Calculated properties

Formula	Symmetry	Theory	Remark	Result
VMo2	I4/mmm	MS0	-	cell volume V 88.20 Å³; number of formula units Z 2; volume per atom 14.70 Å³
Hf2ZrTiN4	C2/m, monoclinic	r2SCAN	-	conventional cell volume 180.3 Å³; number of formula units Z 2
V2ZrCo3	P4/mmm, tetragonal	r2SCAN	doubtful	conventional cell volume 80.48 Å³; number of atoms in the cell 6
BaFe2PAs	Fmm2, orthorhombic	r2SCAN-L	-	unit cell volume (Z = 4) 373.5 Å³